Simulation summary

formula  symmetry  method  result
InTlCl2  Fm-3m  r²SCAN+rVV10  volume of the conventional unit cell 433.3 Å³; number of atoms in the cell 16; volume per atom 27.08 Å³
Hf2CN  R3m  PBE  cell volume (hexagonal axes) 182.4 Å³; number of atoms in the cell 12
Bi2PdCaO6  R3  BEEF-vdW  conventional cell volume (hexagonal axes, Z = 3) 442.6 Å³
ordered KCd0.5Zn0.5F3  Fm-3m  r2SCAN  unit cell volume 597.2 Å³; number of atoms in the cell 40; volume per atom 14.93 Å³
TaPt3  Pm-3m  r2SCAN  cell volume (4 atoms) 62.60 Å³
In3Ag2Sr  C2/m  r2SCAN  cell volume V (36 atoms) 903.6 Å³
SrO2  Pnma  r²SCAN+rVV10  unit-cell volume 178.2 Å³; number of formula units Z 4
Be5Te4Se  Imm2  r²SCAN+rVV10  unit cell volume 425.4 Å³; number of formula units Z 2
SnZrO4  Cmmm  rigid-ion Morse (force field)  cell volume 148.6 Å³; number of formula units Z 2
Mg3RuPd2Sn3  P-62m  r2SCAN  cell volume V 167.0 Å³; number of atoms in the cell 9
As2Te2Se  R-3m  r²SCAN+rVV10  cell volume V (hexagonal axes) 400.1 Å³; number of atoms in the cell 15
GeSnO4  P63mc  rigid-ion Morse (force field)  conventional cell volume 296.1 Å³; number of formula units Z 2